DFT results

Nb3Ir intermetallic in Pm-3n, #223 was studied in DFT (PBE), where its conventional cell volume equals 137.7 Å³, its number of atoms in the cell equals 8 and its volume per atom equals 17.21 Å³. Within DFT-LDA, corundum-type chromia is found to have a unit cell volume (hexagonal axes) of 265.8 Å³ and a number of formula units Z of 6. sodium potassium chloride (NaKCl2) in R-3m, #166 was studied in DFT (PBE), where its volume of the conventional unit cell (hexagonal axes) equals 329.5 Å³ and its number of atoms in the cell equals 12. Within SG4, TiPtCu intermetallic in P4/nmm, #129 is found to have a volume of the unit cell (Z = 2) of 85.74 Å³ and a volume per atom of 14.29 Å³. Within PET-OMAD-S (machine-learned potential), wurtzite MgTe in P63mc is found to have a conventional cell volume of 133.3 Å³, a number of formula units Z of 2 and a volume per atom of 33.34 Å³. Within DFT (PBE), rock-salt tantalum carbide in Fm-3m, #225 is found to have a unit cell volume of 89.86 Å³, a number of formula units Z of 4 and a volume per atom of 11.23 Å³. lithium silver iodide (Li4AgI5) in R3m, #160 was studied in r²SCAN+rVV10, where its unit cell volume (hexagonal axes) equals 878.1 Å³ and its number of formula units Z equals 3. Within r2SCAN meta-GGA, Y2Ru2Al intermetallic in Cmmm, #65 is found to have a volume of the unit cell of 211.0 Å³, a number of atoms in the cell of 10 and a volume per atom of 21.10 Å³. Within r2SCAN meta-GGA, TiVW intermetallic in P4/nmm, #129 is found to have a cell volume (6 atoms) of 91.97 Å³ and a volume per atom of 15.33 Å³. Ti2GeSi in Pmma was studied in HSE12+SOC, where its volume of the conventional unit cell (8 atoms) equals 137.4 Å³. YScAl2N4 in R-3m was studied in PET-MAD-S 1.6 (machine-learned potential), where its cell volume V (hexagonal axes, Z = 3) equals 253.4 Å³. Within DFT (PBEsol), aluminum indium gallium nitride (Al5InGa2N8) in Cm, #8 is found to have a cell volume V of 360.2 Å³ and a number of atoms in the cell of 32. Ta2Ni3 in P4/nmm was studied in EAM (force field) (remark: doubtful: it relaxed to a cell whose proportions differ from the given one's by over 8%), where its volume of the conventional unit cell (10 atoms) equals 132.9 Å³. CaSbNO2 in Ima2, #46 was studied in MACE-MPA-0+D3(BJ) (machine-learned potential), where its conventional cell volume equals 254.8 Å³ and its number of formula units Z equals 4. Within r2SCAN meta-GGA, perovskite CaRhO3 in Pnma is found to have a volume of the unit cell of 225.2 Å³, a number of atoms in the cell of 20 and a volume per atom of 11.26 Å³. Within PET-OMat-S (machine-learned potential), tantalum vanadium carbide (Ta2VC3) in P-3m1, #164 is found to have a volume of the unit cell of 63.19 Å³ and a number of formula units Z of 1.